Computed values

Q: What does r²SCAN+U give for MnPoO3 (space group #73)?
A: The cell volume V is 1134 Å³ and the number of formula units Z is 16.

Q: What does OFR2 give for MgLaAgGe2 (space group #22)?
A: The cell volume V is 417.4 Å³ and the number of atoms in the cell is 20.

Q: What does PET-MAD-S 1.6 (machine-learned potential) give for PbGe2SSe2 (space group #164)?
A: The cell volume V (6 atoms) is 143.1 Å³.

Task: estimate the HSE06 result for W3Ge5As (space group C2).
Answer: cell volume V 272.5 Å³, number of formula units Z 2 and volume per atom 15.14 Å³